With r2SCAN+rVV10, we obtain for a hexagonal Be(0001)/hexagonal AlN(10-10) stack a shortest distance across the interface of 1.69 Å and an interface dipole (ID) of 1.14 eV.
Calculations on GaZn6Mg2 (P-3m1) with DFT (r2SCAN) yield a mean atoms-in-molecules (AIM) basin volume for Mg of 7.0 Å³, a mean atoms-in-molecules (AIM) basin volume for Zn of 18.3 Å³ and a mean atoms-in-molecules (AIM) basin volume for Ga of 23.5 Å³.
Calculations on a self-trapped hole (STH) in forsterite (Mg2SiO4) (Pnma) with DFT (r2SCAN) yield an energy gain of the trapped state over the delocalized state of 0.74 eV, a trap level above the valence band edge of 2.14 eV and a lattice deformation energy of 1.40 eV.
Calculations on ordered Sn0.5Si0.5Pb6 (R3m) with DFT (r2SCAN) yield a DOS near EF (about ±0.4 eV) of 0.269 states/eV per atom.